PBEsol predicts that Cd3 Mg2 O8 Zn3 (P3m1, No. 156) has a unit-cell volume of 214.8 Å³ and a number of formula units Z of 1. SCAN+rVV10 predicts that Nb8 Pt1 (Fmmm, No. 69) has a unit-cell volume (Z = 4) of 620.9 Å³ and a volume per atom of 17.25 Å³.